CaPdTeO<sub>6</sub>(10-12) surface [No. 163], 2 O termination above 2 O and PdTe, from the bulk band edges
functional: hybrid DFT (HSE06)
surface electron affinity (EA): 4.8 eV

Bi2ZnZrO6 [R3], Zr vacancy, in the growth that favours it most
functional: r²SCAN with HSE06 band edges
remark: further charges may be stable
formation energy in the +1 charge state with the Fermi level at the valence band maximum: 2.66 eV
formation energy in the 0 charge state with the Fermi level at the valence band maximum: 3.71 eV
formation energy in the -1 charge state with the Fermi level at the valence band maximum: 5.15 eV
formation energy in the -4 charge state with the Fermi level at the valence band maximum: 8.84 eV

Ca3Ag4Sn2 [C2/m]
functional: DFT (r2SCAN)
unscreened Drude plasma frequency ħω_p: 3.83 eV
smallest principal value of unscreened ħω_p: 2.95 eV
lowest-energy plasmon: 10.93 eV
quasi-static Q<sub>LSPR</sub> (−ε<sub>1</sub>/ε<sub>2</sub>) at 633 nm: 0.19
solar absorptance of an opaque sample: 41 %
daylight transmission at 10 nm thickness: 28 %

CsNa<sub>2</sub>Cl<sub>3</sub>·2H<sub>2</sub>O [No. 15]
functional: DFT (r2SCAN)
position of the strongest Raman peak: 3551 cm⁻¹
percentage contribution of the strongest mode to the total integrated Raman intensity: 31
Raman efficiency of the strongest peak: 40 ×10⁻⁹ per cm per sr
total Raman scattering efficiency: 130 ×10⁻⁹ per cm per sr
mean optical dielectric constant: 2.39

MgWO<sub>4</sub> (magnesium tungstate) [No. 15]
functional: r²SCAN+rVV10
Mg a-axis RMS displacement at 298 K: 0.074 Å
b-axis RMS displacement of Mg at 298 K: 0.109 Å
√⟨u_c²⟩ of Mg at 298 K: 0.075 Å
W a-axis RMS displacement at 298 K: 0.066 Å
b-axis RMS displacement of W at 298 K: 0.074 Å
√⟨u_c²⟩ of W at 298 K: 0.059 Å

Rb(O<sub>2</sub>)<sub>2</sub> [No. 64]
functional: DFT (r2SCAN)
reflectance at 450 nm: 2 %
reflectance at 550 nm: 1 %
reflectance at 633 nm: 1 %
reflectance at 650 nm: 2 %

BaAs<sub>2</sub>O<sub>6</sub> [No. 15]
functional: DFT (r2SCAN)
ε<sub>inf</sub>: 3.17
ionic permittivity: 6.44
RI: 1.78
birefringence δ: 0.134
normal-incidence reflectance below the band gap: 0.079
electronic dipole polarizability: 12.9 Å³ per formula unit

SrNb(PO4)2 [C2/m]
functional: hybrid DFT (HSE06)
max abs(m) in Nb atomic spheres: 0.47 Bohr magnetons

BaCoSbO<sub>5</sub> [No. 15]
functional: r²SCAN+U
magnetization M: 0.0 Bohr magnetons per atom

Hf<sub>3</sub>O<sub>3</sub>N<sub>2</sub> [No. 63], nitrogen-site vacancy
functional: r²SCAN with HSE06 band edges
remark: further charges may be stable
ε(+3/+2) − E<sub>v</sub>: 1.51 eV
E<sub>c</sub> − ε(+3/+2): 3.06 eV
ε(+2/+1) − E<sub>v</sub>: 2.04 eV
E<sub>c</sub> − ε(+2/+1): 2.54 eV
ε(+1/0) − E<sub>v</sub>: 3.89 eV
E<sub>c</sub> − ε(+1/0): 0.69 eV

Ca2HoTaO6 [P21/c], at 600 K
functional: DFT (r2SCAN)
median phonon mean free path for heat conduction: 9.9 nm
median speed of heat-carrying phonons: 2.9 km/s
median relaxation time of heat-carrying phonons: 2.8 ps

Mg<sub>3</sub>ZnO<sub>4</sub> [No. 139]
functional: r²SCAN+rVV10
formation energy: -2.7 eV atom⁻¹

Sc<sub>3</sub>N<sub>2</sub> [No. 166]
functional: DFT (r2SCAN)
formation energy: -1.7 eV atom⁻¹

Rb<sub>3</sub>CdH<sub>5</sub> [No. 140], (001)-plane biaxial strain: +2.4%
functional: DFT (r2SCAN)
frequency of the lowest Γ-point optical mode (negative values denote imaginary frequencies): 26.93 cm⁻¹
average ε<sub>∞</sub>: 2.864
polarization-averaged long-wavelength refractive index: 1.692
optical birefringence (extraordinary minus ordinary): 0.020

HfSi<sub>2</sub>C<sub>3</sub>(1 0 0) surface [No. 44], 4.8 Å thick layer
functional: r²SCAN+D3(BJ)
surface ionization energy: 4.3 eV

CaRh<sub>3</sub>B<sub>2</sub> [No. 191]
functional: DFT (r2SCAN)
width of the hyperbolic frequency range: 0.00 eV
avg. Im ε<sub>inter</sub> for λ from 800 to 2500 nm: 24